{"formula": "VMo2N3", "sg": "P63/mcm", "xc": "DFT (r2SCAN)", "volume of the unit cell (Z = 2) [Å³]": 114.2, "volume per atom [Å³]": 9.520}
{"formula": "intermetallic BaHgSn", "sg": "P63/mmc", "xc": "r²SCAN+rVV10", "volume of the unit cell (6 atoms) [Å³]": 200.0}
{"formula": "PdPtSi2", "sg": "P4mm", "xc": "hybrid DFT (HSE06)", "volume of the unit cell (4 atoms) [Å³]": 56.82}
{"formula": "Heusler MgNi2In", "sg": "Fm-3m", "xc": "PET-OMat-S (machine-learned potential)", "volume of the unit cell [Å³]": 235.4, "number of formula units Z": 4}
{"formula": "barium lanthanum iron oxide Ba3LaFe2O9", "sg": "P-3m1", "xc": "r²SCAN+U", "volume of the unit cell (Z = 1) [Å³]": 212.6}
{"formula": "zinc manganese oxide Zn6MnO8", "sg": "Fm-3m", "xc": "DFT (r2SCAN)", "volume of the unit cell (Z = 4) [Å³]": 610.0, "volume per atom [Å³]": 10.17}
{"formula": "indium aluminum gallium phosphide In3AlGaP5", "sg": "Cm", "xc": "MACE-MPA-0 (machine-learned potential)", "volume of the unit cell [Å³]": 484.2, "number of formula units Z": 2}
{"formula": "magnesium cadmium mercury selenide Mg2Cd2HgSe5", "sg": "Imm2", "xc": "MACE-MPA-0 (machine-learned potential)", "volume of the unit cell [Å³]": 582.2, "number of formula units Z": 2}
{"formula": "3R-tantalum disulfide", "xc": "vdW-DF3-opt2", "volume of the unit cell (hexagonal axes) [Å³]": 172.6, "number of atoms in the cell": 9, "volume per atom [Å³]": 19.18}
{"formula": "cadmium iodide", "sg": "R-3m", "xc": "PBE+D3(BJ)", "volume of the unit cell (hexagonal axes, 9 atoms) [Å³]": 320.0, "volume per atom [Å³]": 35.55}
{"formula": "N2 O1 Zr2", "sg": "Cc", "xc": "DFT (r2SCAN)", "volume of the unit cell (20 atoms) [Å³]": 258.0, "volume per atom [Å³]": 12.90}
{"formula": "Al5 P4 Sb1", "sg": "I-4", "xc": "DFT-PBEsol", "volume of the unit cell [Å³]": 439.0, "number of formula units Z": 2}
{"formula": "titanium niobium nitride TiNbN2", "sg": "P-6m2", "xc": "DFT-PBEsol", "volume of the unit cell (4 atoms) [Å³]": 39.57}
{"formula": "scandium titanium aluminum nitride Sc2TiAlN", "sg": "P4/mmm", "xc": "MACE-MPA-0 (machine-learned potential)", "volume of the unit cell (Z = 1) [Å³]": 80.94}
{"formula": "barium magnesium phosphide BaMg4P", "sg": "Cmcm", "xc": "DFT (r2SCAN)", "volume of the unit cell (Z = 4) [Å³]": 587.3, "volume per atom [Å³]": 24.47}
{"formula": "Ge1 P6 Si2 Zn3", "sg": "C2", "xc": "B3LYP", "volume of the unit cell (Z = 2) [Å³]": 482.5}
{"formula": "intermetallic ThPtCd", "sg": "P-62m", "xc": "DFT (r2SCAN)", "volume of the unit cell (9 atoms) [Å³]": 207.1}
{"formula": "tungsten dioxide", "sg": "R3m", "xc": "rev-vdW-DF2", "volume of the unit cell (hexagonal axes) [Å³]": 104.1, "number of formula units Z": 3, "volume per atom [Å³]": 11.57}
{"formula": "intermetallic PuZn2", "sg": "Fd-3m", "xc": "HSE12", "volume of the unit cell (24 atoms) [Å³]": 469.2, "volume per atom [Å³]": 19.55}
{"formula": "barium titanium tin oxide Ba2TiSnO6", "sg": "P4/mmm", "xc": "DFT (r2SCAN)", "volume of the unit cell [Å³]": 134.6, "number of atoms in the cell": 10}
{"formula": "Sc5Ni4Si2P4", "sg": "Immm", "xc": "DFT-PBE", "volume of the unit cell (30 atoms) [Å³]": 444.9}
{"formula": "titanium palladium silicide TiPdSi2", "sg": "P4/mmm", "xc": "DFT (r2SCAN)", "volume of the unit cell (Z = 1) [Å³]": 56.19}
{"formula": "Y3ScO6", "sg": "R-3", "xc": "DFT (r2SCAN)", "volume of the unit cell (hexagonal axes, 60 atoms) [Å³]": 846.0}
{"formula": "cabriite (Pd2CuSn)", "xc": "MACE-MPA-0 (machine-learned potential)", "volume of the unit cell [Å³]": 255.5, "number of formula units Z": 4}
{"formula": "rock salt sodium chloride", "xc": "rSCAN", "volume of the unit cell [Å³]": 172.2, "number of formula units Z": 4, "volume per atom [Å³]": 21.52}
{"formula": "Zn4Si2O7(OH)2·H2O", "sg": "Imm2", "xc": "DFT (r2SCAN)", "volume of the unit cell (40 atoms) [Å³]": 460.0}
{"formula": "platinum ruthenium cobalt silicide PtRu2CoSi4", "sg": "Pm", "xc": "SevenNet-0 (machine-learned potential)", "volume of the unit cell (8 atoms) [Å³]": 108.0}
{"formula": "Bi1 Li2 Mg2 Sb1", "sg": "P4mm", "xc": "DFT (r2SCAN)", "volume of the unit cell [Å³]": 148.7, "number of atoms in the cell": 6}
{"formula": "vanadium boride V3B4", "sg": "Immm", "xc": "optB88-vdW", "volume of the unit cell (14 atoms) [Å³]": 119.6}
{"formula": "aluminum indium gallium arsenide AlIn2Ga3As6", "sg": "P31m", "xc": "CHGNet 0.3.0+D3(BJ) (machine-learned potential)", "volume of the unit cell [Å³]": 294.3, "number of formula units Z": 1}
{"formula": "CsCl-type LiPd", "xc": "WC", "volume of the unit cell [Å³]": 25.61, "number of formula units Z": 1}
{"formula": "β-lithium aluminide", "xc": "rev-vdW-DF2", "volume of the unit cell (16 atoms) [Å³]": 255.2}